Simulation summary

| compound | space group | method | remark | result |
|---|---|---|---|---|
| Ga4Sb3As | Cm | DFT (r2SCAN) | - | unit-cell volume 436.4 Å³; number of formula units Z 2; volume per atom 27.28 Å³ |
| As2O3 | Cc | r2SCAN+rVV10 | - | unit-cell volume 636.0 Å³; number of formula units Z 8 |
| BiGa3Te6 | R3m | rVV10 | - | unit-cell volume (hexagonal axes) 900.6 Å³; number of atoms in the cell 30; volume per atom 30.02 Å³ |
| K2Tl3InBr6 | C2 | DFT (PBEsol) | - | unit-cell volume (Z = 2) 842.2 Å³; volume per atom 35.09 Å³ |
| perovskite YFeO3 | - | PBE+D3 | - | unit-cell volume (Z = 4) 224.2 Å³ |
| BaCaCdP2 | Cmc21 | PET-MAD-S 1.6 (machine-learned potential) | - | unit-cell volume 530.1 Å³; number of atoms in the cell 20 |
| Mo5Ge3 | I4/mcm | DFT (PBE) | - | unit-cell volume (Z = 4) 487.9 Å³ |
| CaLu2Ru | P4/mmm | DFT (PBEsol) | - | unit-cell volume 102.1 Å³; number of formula units Z 1 |
| HfAuZn2 | F-43m | TM | - | unit-cell volume (16 atoms) 260.5 Å³ |
| Pb3SnTe4 | Cmmm | GFN1-xTB (tight binding) | - | unit-cell volume 461.2 Å³; number of formula units Z 2 |
| Co3Ni4Ge4 | P3m1 | DFT (PBEsol) | - | unit-cell volume 130.6 Å³; number of formula units Z 1 |
| Cd | Fm-3m | r2SCAN+rVV10 | - | unit-cell volume (4 atoms) 84.60 Å³ |
| Tb32BePo31 | Pm-3m | r2SCAN+rVV10 | - | unit-cell volume 1999 Å³; number of atoms in the cell 64 |
| h-BN | P6_3/mmc | rev-vdW-DF2 | - | unit-cell volume 35.85 Å³; number of formula units Z 2 |
| C2N2Se | Pbca | CHGNet 0.3.0+D3(BJ) (machine-learned potential) | doubtful: it relaxed to a cell whose proportions differ from the given one's by over 8% | unit-cell volume (Z = 8) 708.0 Å³ |
| L12 AuCu3 | Pm-3m | DFT (PBE) | - | unit-cell volume (Z = 1) 54.09 Å³ |